Simulation summary

ScSnF7 (P21/c) by DFT (r2SCAN) => cell volume per atom 13.0 Å3/atom
MgIn₂Te₄ (P4̄2m, No. 111) by hybrid DFT (HSE06) => high-frequency dielectric constant ε∞ 7.41, refractive index 2.72, linear birefringence 0.053, sub-bandgap reflectance 0.214, electronic polarizability αe 40.0 Å³ per formula unit